First-principles data

CaLaCo4B4 (space group P4/mmm, no. 123) was studied in r2SCAN meta-GGA, where its Im ε_inter at ħω = 3 eV equals 9.1 and its Im ε_inter at ħω = 5 eV equals 6.4.